DFT results

* monoclinic Bi2 F4 Mg1 O2 [P2₁/c]: HSE06 volume of the conventional unit cell (36 atoms) 477.0 Å³, volume per atom 13.25 Å³
* cubic Cu1 Te4 V2 [Fd3̄m]: r2SCAN+rVV10 volume of the conventional unit cell 1397 Å³, number of formula units Z 8
* tetragonal Mg2 P4 Si1 Sn1 [I4̄]: MACE-MPA-0 (machine-learned potential) volume of the conventional unit cell 370.7 Å³, number of formula units Z 2
* L12 Pt₃Fe [Pm3̄m]: PBEsol volume of the conventional unit cell (Z = 1) 57.26 Å³
* rhombohedral Ag4 As2 Ca1 [R3̄m]: PBE volume of the conventional unit cell (hexagonal axes) 425.7 Å³, number of formula units Z 3
* monoclinic Ge1 Sn2 Zr3 [Cm]: MACE-MPA-0 (machine-learned potential) volume of the conventional unit cell 263.0 Å³, number of formula units Z 2, volume per atom 21.92 Å³
* YRuIrGa2 [I-4m2]: BLYP volume of the conventional unit cell 191.6 Å³, number of atoms in the cell 10
* β-ZnP2 [P21/c]: SevenNet-0+D3(BJ) (machine-learned potential) volume of the conventional unit cell (24 atoms) 457.3 Å³
* tetragonal B2 Ba1 C1 Pt2 [I4/mmm]: r2SCAN volume of the conventional unit cell (12 atoms) 170.8 Å³
* Cs2KAgF6 [Fm-3m]: PBEsol volume of the conventional unit cell 771.9 Å³, number of formula units Z 4
* cubic Ca2 H6 Ru1 [Fm3̄m]: r2SCAN+rVV10 volume of the conventional unit cell 366.1 Å³, number of formula units Z 4, volume per atom 10.17 Å³
* orthorhombic Hf2 In3 Nb1 Ti6 [Cmmm]: MACE-MPA-0 (machine-learned potential) volume of the conventional unit cell (24 atoms) 462.7 Å³